{"compound": "hexagonal close-packed Zn", "method": "PBEsol", "mean density of states in a window of roughly ±0.2 eV centred on EF [states/eV per atom]": 0.200, "average Fermi velocity [10⁵ m/s]": 13.71, "ħω_p (directional average) [eV]": 9.096, "basal-plane Drude plasma energy ħω_p [eV]": 8.079, "ħω_p,c [eV]": 10.85, "direction-averaged resistivity scaling figure of merit (ρ0λ) [10⁻¹⁶ Ω m²]": 9.449, "expt.": "plasma energy 10.01 eV, plasma energy 10 eV"}